DFT results

Calculations on Ga vacancy in Lu5GaS9 (P-1) with r2SCAN with HSE06 band edges (remark: further charges may be stable) yield a zero phonon line (electron capture at charge +1) of 1.40 eV and a relaxation energy (electron capture at charge +1) of 1.37 eV.

With r2SCAN+rVV10 with HSE06 band edges, we obtain for V on Zr's site in ZrS2 (P63mc) a zero phonon line (electron capture at charge 0) of 0.96 eV, a relaxation energy (electron capture at charge 0) of 0.49 eV, a mean phonon energy (electron capture at charge 0) of 33 meV, a lower bound on the Huang Rhys factor (electron capture at charge 0) of 15.0, a classical barrier to nonradiative capture (electron capture at charge 0) of 0.11 eV and an emission peak if radiative (electron capture at charge 0) of 0.47 eV.

With r2SCAN with HSE06 band edges, we obtain for interstitial O in Ba₂SrO₃ (Immm, #71) (remark: further charges may be stable) a zero phonon line (hole capture at charge -2) of 1.88 eV, a relaxation energy (hole capture at charge -2) of 1.14 eV, a classical barrier to nonradiative capture (hole capture at charge -2) of 0.12 eV and an emission peak if radiative (hole capture at charge -2) of 0.75 eV.

With r2SCAN with HSE06 band edges, we obtain for O-site N in RbNbO₃ (P4mm, #99) (Wyck. 2c, x/a = 0.5, y/b = 0, z/c = 0.6) a zero phonon line (electron capture at charge 0) of 1.54 eV, a relaxation energy (electron capture at charge 0) of 1.29 eV, a mean phonon energy (electron capture at charge 0) of 61 meV, a lower bound on the Huang Rhys factor (electron capture at charge 0) of 21.1 and a classical barrier to nonradiative capture (electron capture at charge 0) of 0.01 eV.

With r2SCAN with HSE06 band edges, we obtain for a Ti-on-La antisite defect in monoclinic La₂Ti₂O₇ (Wyckoff site 2a, x = 0.35, y = 0.54, z = 0.89) (remark: further charges may be stable) a zero phonon line (hole capture at charge 0) of 3.49 eV, a relaxation energy (hole capture at charge 0) of 0.97 eV, a mean phonon energy (hole capture at charge 0) of 71 meV, a lower bound on the Huang Rhys factor (hole capture at charge 0) of 13.6, a classical barrier to nonradiative capture (hole capture at charge 0) of 1.64 eV and an emission peak if radiative (hole capture at charge 0) of 2.52 eV.

With r2SCAN with HSE06 band edges, we obtain for O vacancy in Ca4Ta2O9 (P21/c) (site 4e at 0.2 0.7 0.63) a zero phonon line (hole capture at charge +1) of 3.76 eV, a relaxation energy (hole capture at charge +1) of 1.35 eV, a mean phonon energy (hole capture at charge +1) of 53 meV, a lower bound on the Huang Rhys factor (hole capture at charge +1) of 25.5 and an emission peak if radiative (hole capture at charge +1) of 2.41 eV.

With r2SCAN with HSE06 band edges, we obtain for interstitial O in 2H-CuInO2 (P63/mmc) a zero phonon line (electron capture at charge +1) of 1.09 eV, a relaxation energy (electron capture at charge +1) of 0.20 eV, an emission peak if radiative (electron capture at charge +1) of 0.89 eV and an emission width at 300 K (electron capture at charge +1) of 0.24 eV.

Calculations on a Ca vacancy in Ca₂ZrO₄ (Pbam, #55) with r2SCAN with HSE06 band edges (remark: further charges may be stable) yield a zero phonon line (electron capture at charge -1) of 4.27 eV, a relaxation energy (electron capture at charge -1) of 1.19 eV, a mean phonon energy (electron capture at charge -1) of 52 meV, a lower bound on the Huang Rhys factor (electron capture at charge -1) of 23.0, a classical barrier to nonradiative capture (electron capture at charge -1) of 1.98 eV and an emission peak if radiative (electron capture at charge -1) of 3.07 eV.

With r2SCAN with HSE06 band edges, we obtain for P-site Ge in B₆P (R3̄m, #166) a zero phonon line (electron capture at charge 0) of 2.34 eV, a relaxation energy (electron capture at charge 0) of 0.21 eV, a mean phonon energy (electron capture at charge 0) of 91 meV, a lower bound on the Huang Rhys factor (electron capture at charge 0) of 2.3, a classical barrier to nonradiative capture (electron capture at charge 0) of 5.47 eV and an emission peak if radiative (electron capture at charge 0) of 2.13 eV.

Calculations on interstitial As in As₂Se₃ (C2/m, #12) with r2SCAN+rVV10 with HSE06 band edges (remark: further charges may be stable) yield a zero phonon line (hole capture at charge +1) of 0.72 eV.

Calculations on a Sr-on-Ga antisite defect in Sr₃Ga₄O₉ (P1̄, #2) (2i site at (0.25, 0.75, 0.44)) with r2SCAN with HSE06 band edges yield a zero phonon line (electron capture at charge 0) of 2.62 eV, a relaxation energy (electron capture at charge 0) of 1.27 eV, a mean phonon energy (electron capture at charge 0) of 46 meV, a lower bound on the Huang Rhys factor (electron capture at charge 0) of 27.3, a classical barrier to nonradiative capture (electron capture at charge 0) of 0.36 eV and an emission peak if radiative (electron capture at charge 0) of 1.35 eV.

Calculations on interstitial Al in Ca₃Al₂As₄ (C2/c, #15) with r2SCAN with HSE06 band edges yield a zero phonon line (hole capture at charge +1) of 0.92 eV, a relaxation energy (hole capture at charge +1) of 0.32 eV, a mean phonon energy (hole capture at charge +1) of 24 meV, a lower bound on the Huang Rhys factor (hole capture at charge +1) of 13.2, a classical barrier to nonradiative capture (hole capture at charge +1) of 0.29 eV and an emission peak if radiative (hole capture at charge +1) of 0.60 eV.